Calculated properties

According to r2SCAN, Sr in Ru at 400 K has a grain boundary segregation free energy of -0.928 eV, a strongest segregation energy of -2.445 eV and a misfit volume ΔV of 11.875 Å3.

According to r2SCAN, tellurium in silver at 450 K has a grain boundary segregation free energy of -0.405 eV, a strongest segregation energy of -0.598 eV and a misfit volume ΔV of 11.7 Å3.